CoLi3O3 (space group #2)
functional: r2SCAN+U
electron effective mass mn* (density of states): 14 mₑ
effective density of states for electrons at T = 300 K: 1.4e+21 cm⁻³
CB1–CB2 separation within the CBM spin channel: 0.02 eV
effective hole mass: 6.8 mₑ
DOS effective mass m*_DOS (holes): 6.3 mₑ
effective DOS Nv (T = 300 K): 3.9e+20 cm⁻³

Re4Si7 (space group #8)
functional: r²SCAN
electron effective mass mn* (density of states): 0.88 mₑ
effective density of states for electrons at T = 300 K: 2.1e+19 cm⁻³
energy offset of the second conduction band from the first: 0.31 eV
effective hole mass: 0.34 mₑ
DOS effective mass m*_DOS (holes): 0.93 mₑ
effective DOS Nv (T = 300 K): 2.2e+19 cm⁻³

K3NaBe2F8 (space group P-3m1)
functional: r²SCAN
electron effective mass mn* (density of states): 0.57 mₑ
effective density of states for electrons at T = 300 K: 1.1e+19 cm⁻³
energy offset of the second conduction band from the first: 2.61 eV
effective hole mass: 21 mₑ
DOS effective mass m*_DOS (holes): 23 mₑ
effective DOS Nv (T = 300 K): 2.7e+21 cm⁻³

BaGeN2 (space group #64)
functional: r²SCAN
electron effective mass mn* (density of states): 0.36 mₑ
effective density of states for electrons at T = 300 K: 5.4e+18 cm⁻³
energy offset of the second conduction band from the first: 0.49 eV
effective hole mass: 1.4 mₑ
DOS effective mass m*_DOS (holes): 2.1 mₑ
effective DOS Nv (T = 300 K): 7.5e+19 cm⁻³

NiTiO3 (space group R3c)
functional: r2SCAN+U
electron effective mass mn* (density of states): 10 mₑ
effective density of states for electrons at T = 300 K: 8.3e+20 cm⁻³
CB1–CB2 separation within the CBM spin channel: 0.08 eV
effective hole mass: 4.4 mₑ
DOS effective mass m*_DOS (holes): 17 mₑ
effective DOS Nv (T = 300 K): 1.7e+21 cm⁻³

C13H12S2 (space group #18)
functional: r2SCAN+rVV10
electron effective mass mn* (density of states): 6.0 mₑ
effective density of states for electrons at T = 300 K: 3.7e+20 cm⁻³
energy offset of the second conduction band from the first: 0.00 eV
effective hole mass: 4.2 mₑ
DOS effective mass m*_DOS (holes): 6.1 mₑ
effective DOS Nv (T = 300 K): 3.8e+20 cm⁻³

PuTlNa2O6 (space group #14)
functional: r²SCAN
electron effective mass mn* (density of states): 2.5 mₑ
effective density of states for electrons at T = 300 K: 9.8e+19 cm⁻³
CB1–CB2 separation within the CBM spin channel: 0.01 eV
effective hole mass: 2.7 mₑ
DOS effective mass m*_DOS (holes): 3.0 mₑ
effective DOS Nv (T = 300 K): 1.3e+20 cm⁻³

V2GaO6 (space group #8)
functional: r2SCAN+U
electron effective mass mn* (density of states): 4.3 mₑ
effective density of states for electrons at T = 300 K: 2.3e+20 cm⁻³
CB1–CB2 separation within the CBM spin channel: 0.54 eV
energy distance to the bottom of the conduction band of opposite spin: 0.10 eV
effective hole mass: 8.4 mₑ
DOS effective mass m*_DOS (holes): 8.8 mₑ

AgNa2SbCl6 (space group #146)
functional: r2SCAN+rVV10
electron effective mass mn* (density of states): 2.1 mₑ
effective density of states for electrons at T = 300 K: 7.4e+19 cm⁻³
energy offset of the second conduction band from the first: 0.71 eV
effective hole mass: 1.1 mₑ
DOS effective mass m*_DOS (holes): 2.4 mₑ
effective DOS Nv (T = 300 K): 9.5e+19 cm⁻³

C2H6PONSCl2 (space group #2)
functional: r2SCAN+rVV10
electron effective mass mn* (density of states): 2.3 mₑ
effective density of states for electrons at T = 300 K: 8.9e+19 cm⁻³
energy offset of the second conduction band from the first: 0.14 eV
effective hole mass: 4.3 mₑ
DOS effective mass m*_DOS (holes): 6.6 mₑ
effective DOS Nv (T = 300 K): 4.3e+20 cm⁻³

C22H13BrO3 (space group P-1)
functional: r2SCAN+rVV10
electron effective mass mn* (density of states): 7.2 mₑ
effective density of states for electrons at T = 300 K: 4.9e+20 cm⁻³
energy offset of the second conduction band from the first: 0.18 eV
effective hole mass: 11 mₑ
DOS effective mass m*_DOS (holes): 9.4 mₑ
effective DOS Nv (T = 300 K): 7.3e+20 cm⁻³

BaSr2MgBr8 (space group P2/m)
functional: r2SCAN+rVV10
electron effective mass mn* (density of states): 0.44 mₑ
effective density of states for electrons at T = 300 K: 7.3e+18 cm⁻³
energy offset of the second conduction band from the first: 0.77 eV
effective hole mass: 6.5 mₑ
DOS effective mass m*_DOS (holes): 7.1 mₑ
effective DOS Nv (T = 300 K): 4.8e+20 cm⁻³

K3NpBr6 (space group P21/c)
functional: r2SCAN+rVV10
electron effective mass mn* (density of states): 18 mₑ
effective density of states for electrons at T = 300 K: 1.9e+21 cm⁻³
CB1–CB2 separation within the CBM spin channel: 0.00 eV
energy distance to the bottom of the conduction band of opposite spin: 0.78 eV
DOS effective mass m*_DOS (holes): 14 mₑ
effective DOS Nv (T = 300 K): 1.2e+21 cm⁻³

KGaGe2F8 (space group P-1)
functional: r2SCAN+rVV10
electron effective mass mn* (density of states): 0.80 mₑ
effective density of states for electrons at T = 300 K: 1.8e+19 cm⁻³
energy offset of the second conduction band from the first: 0.27 eV
effective hole mass: 2.5 mₑ
DOS effective mass m*_DOS (holes): 6.2 mₑ
effective DOS Nv (T = 300 K): 3.9e+20 cm⁻³

LiNiSnO4 (space group Imma)
functional: r2SCAN+U
electron effective mass mn* (density of states): 3.4 mₑ
effective density of states for electrons at T = 300 K: 1.5e+20 cm⁻³
CB1–CB2 separation within the CBM spin channel: 0.00 eV
energy distance to the bottom of the conduction band of opposite spin: 1.64 eV
effective hole mass: 2.1 mₑ
DOS effective mass m*_DOS (holes): 1.8 mₑ

C14H20BClFeOSn (space group #2)
functional: r2SCAN+rVV10
electron effective mass mn* (density of states): 7.3 mₑ
effective density of states for electrons at T = 300 K: 5e+20 cm⁻³
energy offset of the second conduction band from the first: 0.00 eV
DOS effective mass m*_DOS (holes): 30 mₑ
effective DOS Nv (T = 300 K): 4.1e+21 cm⁻³
ΔE(VB1–VB2): 0.00 eV

ScLa3S6 (space group #11)
functional: r2SCAN+rVV10
electron effective mass mn* (density of states): 0.88 mₑ
effective density of states for electrons at T = 300 K: 2.1e+19 cm⁻³
energy offset of the second conduction band from the first: 0.48 eV
effective hole mass: 0.84 mₑ
DOS effective mass m*_DOS (holes): 1.1 mₑ
effective DOS Nv (T = 300 K): 2.7e+19 cm⁻³

NpI4Cl (space group I4/m)
functional: r2SCAN+rVV10
electron effective mass mn* (density of states): 4.3 mₑ
effective density of states for electrons at T = 300 K: 2.2e+20 cm⁻³
CB1–CB2 separation within the CBM spin channel: 0.05 eV
effective hole mass: 5.3 mₑ
DOS effective mass m*_DOS (holes): 4.9 mₑ
effective DOS Nv (T = 300 K): 2.7e+20 cm⁻³

Rb2PbGeO4 (space group Pmmn)
functional: r²SCAN
electron effective mass mn* (density of states): 3.8 mₑ
effective density of states for electrons at T = 300 K: 1.9e+20 cm⁻³
energy offset of the second conduction band from the first: 0.00 eV
effective hole mass: 1.1 mₑ
DOS effective mass m*_DOS (holes): 5.6 mₑ
effective DOS Nv (T = 300 K): 3.4e+20 cm⁻³

PuRb2Cs3O6 (space group #12)
functional: r²SCAN
electron effective mass mn* (density of states): 11 mₑ
effective density of states for electrons at T = 300 K: 9.4e+20 cm⁻³
CB1–CB2 separation within the CBM spin channel: 0.00 eV
energy distance to the bottom of the conduction band of opposite spin: 0.17 eV
effective hole mass: 2.9 mₑ
DOS effective mass m*_DOS (holes): 4.1 mₑ

CrSiS3 (space group #148)
functional: r2SCAN+rVV10
electron effective mass mn* (density of states): 5.4 mₑ
effective density of states for electrons at T = 300 K: 3.2e+20 cm⁻³
CB1–CB2 separation within the CBM spin channel: 0.15 eV
effective hole mass: 4.5 mₑ
DOS effective mass m*_DOS (holes): 12 mₑ
effective DOS Nv (T = 300 K): 1e+21 cm⁻³

Rb4PoSe (space group #123)
functional: r2SCAN+rVV10
electron effective mass mn* (density of states): 0.30 mₑ
effective density of states for electrons at T = 300 K: 4.1e+18 cm⁻³
energy offset of the second conduction band from the first: 1.03 eV
effective hole mass: 6.0 mₑ
DOS effective mass m*_DOS (holes): 15 mₑ
effective DOS Nv (T = 300 K): 1.4e+21 cm⁻³

V2O3F (space group Amm2)
functional: r2SCAN+U
electron effective mass mn* (density of states): 4.9 mₑ
effective density of states for electrons at T = 300 K: 2.7e+20 cm⁻³
CB1–CB2 separation within the CBM spin channel: 0.02 eV
energy distance to the bottom of the conduction band of opposite spin: 1.24 eV
effective hole mass: 2.7 mₑ
DOS effective mass m*_DOS (holes): 1.7 mₑ

InBiNa2S4 (space group #10)
functional: r²SCAN
electron effective mass mn* (density of states): 0.32 mₑ
effective density of states for electrons at T = 300 K: 4.5e+18 cm⁻³
energy offset of the second conduction band from the first: 0.72 eV
effective hole mass: 0.99 mₑ
DOS effective mass m*_DOS (holes): 2.1 mₑ
effective DOS Nv (T = 300 K): 7.7e+19 cm⁻³

PuK3Rb3Br8 (space group #166)
functional: r2SCAN+rVV10
electron effective mass mn* (density of states): 0.38 mₑ
effective density of states for electrons at T = 300 K: 5.9e+18 cm⁻³
CB1–CB2 separation within the CBM spin channel: 0.43 eV
DOS effective mass m*_DOS (holes): 23 mₑ
effective DOS Nv (T = 300 K): 2.7e+21 cm⁻³
valence-band separation Ev1 − Ev2 within the VBM spin channel: 0.00 eV

Si (space group #12)
functional: r²SCAN
electron effective mass mn* (density of states): 1.0 mₑ
effective density of states for electrons at T = 300 K: 2.6e+19 cm⁻³
energy offset of the second conduction band from the first: 1.05 eV
effective hole mass: 0.30 mₑ
DOS effective mass m*_DOS (holes): 0.54 mₑ
effective DOS Nv (T = 300 K): 9.9e+18 cm⁻³
experimental value: Si (Fd-3m): hole mass 0.56 m_e (averaged value)

CrCsTe2 (space group #160)
functional: r2SCAN+rVV10
electron effective mass mn* (density of states): 5.9 mₑ
effective density of states for electrons at T = 300 K: 3.6e+20 cm⁻³
CB1–CB2 separation within the CBM spin channel: 0.19 eV
effective hole mass: 0.92 mₑ
DOS effective mass m*_DOS (holes): 2.1 mₑ
effective DOS Nv (T = 300 K): 7.6e+19 cm⁻³

WZn2CuO6 (space group #1)
functional: r²SCAN
electron effective mass mn* (density of states): 9.8 mₑ
effective density of states for electrons at T = 300 K: 7.7e+20 cm⁻³
CB1–CB2 separation within the CBM spin channel: 1.06 eV
effective hole mass: 4.9 mₑ
DOS effective mass m*_DOS (holes): 7.6 mₑ
effective DOS Nv (T = 300 K): 5.3e+20 cm⁻³

K(UO2)2(C2O4)2(OH)·2H2O (space group #11)
functional: r2SCAN+U
electron effective mass mn* (density of states): 40 mₑ
effective density of states for electrons at T = 300 K: 6.3e+21 cm⁻³
energy offset of the second conduction band from the first: 0.00 eV
effective hole mass: 3.3 mₑ
DOS effective mass m*_DOS (holes): 4.7 mₑ
effective DOS Nv (T = 300 K): 2.6e+20 cm⁻³

RuAg3O4 (space group #91)
functional: r²SCAN
electron effective mass mn* (density of states): 1.5 mₑ
effective density of states for electrons at T = 300 K: 4.7e+19 cm⁻³
CB1–CB2 separation within the CBM spin channel: 0.04 eV
effective hole mass: 7.3 mₑ
DOS effective mass m*_DOS (holes): 11 mₑ
effective DOS Nv (T = 300 K): 8.7e+20 cm⁻³

GaRb4Cl5 (space group #79)
functional: r2SCAN+rVV10
electron effective mass mn* (density of states): 5.7 mₑ
effective density of states for electrons at T = 300 K: 3.4e+20 cm⁻³
energy offset of the second conduction band from the first: 0.20 eV
effective hole mass: 2.1 mₑ
DOS effective mass m*_DOS (holes): 5.9 mₑ
effective DOS Nv (T = 300 K): 3.6e+20 cm⁻³

BiLaCaSrO6 (space group #118)
functional: r²SCAN
electron effective mass mn* (density of states): 0.60 mₑ
effective density of states for electrons at T = 300 K: 1.2e+19 cm⁻³
energy offset of the second conduction band from the first: 0.48 eV
effective hole mass: 4.5 mₑ
DOS effective mass m*_DOS (holes): 14 mₑ
effective DOS Nv (T = 300 K): 1.3e+21 cm⁻³